Simulation summary

Calculations on YAlO3 [Pnma] with HSE06 hybrid DFT (remark: with a line 76% as strong at 290 cm⁻¹) yield a position of the strongest Raman peak above 50 cm⁻¹ (HSE06) of 347 cm⁻¹.